1. CsTlCl4 (P2_1/c): r2SCAN+rVV10 E_hull 46 meV atom⁻¹, cohesive energy 2.84 eV atom⁻¹, mass per unit volume 3.91 g/cm3, formation energy with SOC -1.435 eV atom⁻¹
2. Pr2Co7B3 (P6/mmm): r2SCAN E_hull 96 meV atom⁻¹, mass per unit volume 8.32 g/cm3, total moment (4f moments not included) 5.36 μB per formula unit
3. CaLa2MnO6 (R-3): r2SCAN+U E_hull 13 meV atom⁻¹, mass per unit volume 5.97 g/cm3
4. GeSb2Se4 (R3m): r2SCAN+rVV10 E_hull 45 meV atom⁻¹, cohesive energy 3.15 eV atom⁻¹, mass per unit volume 5.78 g/cm3, formation energy with SOC -0.225 eV atom⁻¹
5. TlPaNpO6 (Imma): r2SCAN E_hull 81 meV atom⁻¹, cohesive energy 6.25 eV atom⁻¹, mass per unit volume 7.22 g/cm3, formation energy with SOC -2.956 eV atom⁻¹
6. K2ZrI2Br4 (C2/m): r2SCAN+rVV10 E_hull 13 meV atom⁻¹, cohesive energy 3.51 eV atom⁻¹, mass per unit volume 3.89 g/cm3, formation energy with SOC -1.656 eV atom⁻¹
7. BaSb2O4 (C2/m): r2SCAN+rVV10 E_hull 7 meV atom⁻¹, cohesive energy 4.76 eV atom⁻¹, mass per unit volume 5.11 g/cm3, formation energy with SOC -2.007 eV atom⁻¹
8. C6H13Cl2CoN5O4 (P-1): r2SCAN+rVV10 E_hull 184 meV atom⁻¹, cohesive energy 4.35 eV atom⁻¹, mass per unit volume 1.97 g/cm3
9. KPuBr5 (C2/c): r2SCAN+rVV10 E_hull 63 meV atom⁻¹, cohesive energy 3.39 eV atom⁻¹, mass per unit volume 4.68 g/cm3, formation energy with SOC -1.680 eV atom⁻¹
10. Sr2Cu2S3 (C2/m): r2SCAN E_hull 101 meV atom⁻¹, cohesive energy 4.29 eV atom⁻¹, mass per unit volume 4.60 g/cm3
11. NaBeCrS3 (Cmcm): r2SCAN E_hull 73 meV atom⁻¹, cohesive energy 4.05 eV atom⁻¹, mass per unit volume 2.85 g/cm3
12. C5H12MgN2O9 (P-1): r2SCAN+rVV10 E_hull 76 meV atom⁻¹, cohesive energy 4.58 eV atom⁻¹, mass per unit volume 1.79 g/cm3
13. Ca6P2NCl3 (C2/m): r2SCAN E_hull 40 meV atom⁻¹, cohesive energy 4.20 eV atom⁻¹, mass per unit volume 2.50 g/cm3
14. YNiF5 (C2/c): r2SCAN+U E_hull 69 meV atom⁻¹, mass per unit volume 4.03 g/cm3
15. RbFeNpN3 (P-1): r2SCAN E_hull 12 meV atom⁻¹, cohesive energy 4.75 eV atom⁻¹, mass per unit volume 6.30 g/cm3, formation energy with SOC -0.747 eV atom⁻¹
16. CsTlGeI4 (I4mm): r2SCAN+rVV10 E_hull 58 meV atom⁻¹, cohesive energy 2.67 eV atom⁻¹, mass per unit volume 5.01 g/cm3, formation energy with SOC -0.779 eV atom⁻¹
17. CsTbTe4 (P4/nbm): r2SCAN+rVV10 (remark: 4f levels left out) E_hull 0.0 meV atom⁻¹, mass per unit volume 6.03 g/cm3, formation energy with SOC -1.128 eV atom⁻¹
18. Ca5Sn3Br (C2/m): r2SCAN E_hull 5 meV atom⁻¹, cohesive energy 3.41 eV atom⁻¹, mass per unit volume 3.94 g/cm3, formation energy with SOC -1.014 eV atom⁻¹
19. RbBaInBr6 (P-31c): r2SCAN+rVV10 E_hull 79 meV atom⁻¹, cohesive energy 3.31 eV atom⁻¹, mass per unit volume 3.88 g/cm3
20. Ba2MnN3 (Cmce): r2SCAN E_hull 0.0 meV atom⁻¹, cohesive energy 4.46 eV atom⁻¹, mass per unit volume 5.78 g/cm3
21. Ag2WSe4 (I-42m): r2SCAN+rVV10 E_hull 94 meV atom⁻¹, cohesive energy 3.88 eV atom⁻¹, mass per unit volume 6.38 g/cm3, formation energy with SOC -0.223 eV atom⁻¹
22. RbHg2Br4 (P1): r2SCAN+rVV10 E_hull 65 meV atom⁻¹, cohesive energy 2.08 eV atom⁻¹, mass per unit volume 5.53 g/cm3, formation energy with SOC -0.898 eV atom⁻¹
23. Li2Hf(BO3)2 (P-3): r2SCAN+rVV10 E_hull 98 meV atom⁻¹, cohesive energy 6.45 eV atom⁻¹, mass per unit volume 4.44 g/cm3, formation energy with SOC -2.849 eV atom⁻¹
24. Rb2PbCl2F4 (I4/mmm): r2SCAN+rVV10 E_hull 34 meV atom⁻¹, cohesive energy 3.51 eV atom⁻¹, mass per unit volume 3.68 g/cm3, formation energy with SOC -2.267 eV atom⁻¹
25. BaAu2P4 (Fddd): r2SCAN E_hull 0.0 meV atom⁻¹, cohesive energy 3.79 eV atom⁻¹, mass per unit volume 6.67 g/cm3, formation energy with SOC -0.585 eV atom⁻¹
26. Cs4Mn3SnCl12 (Im-3m): r2SCAN+U+rVV10 E_hull 15 meV atom⁻¹, mass per unit volume 3.66 g/cm3, formation energy with SOC -1.883 eV atom⁻¹
27. NaLa2BiO6 (P2_1/c): r2SCAN E_hull 20 meV atom⁻¹, cohesive energy 5.36 eV atom⁻¹, mass per unit volume 6.85 g/cm3, formation energy with SOC -2.490 eV atom⁻¹
28. Li6MnFe3(PO4)6 (P1): r2SCAN+U E_hull 20 meV atom⁻¹, mass per unit volume 3.13 g/cm3
29. Li2GaAlS4 (I-4): r2SCAN E_hull 2 meV atom⁻¹, cohesive energy 4.01 eV atom⁻¹, mass per unit volume 2.49 g/cm3
30. HfTiF6 (R-3m): r2SCAN+U E_hull 33 meV atom⁻¹, mass per unit volume 4.03 g/cm3, formation energy with SOC -3.787 eV atom⁻¹
31. FeThCl6 (C2/c): r2SCAN+U+rVV10 E_hull 76 meV atom⁻¹, mass per unit volume 3.71 g/cm3, formation energy with SOC -1.942 eV atom⁻¹
32. RbCuH2 (Fd-3m): r2SCAN E_hull 58 meV atom⁻¹, cohesive energy 2.46 eV atom⁻¹, mass per unit volume 4.29 g/cm3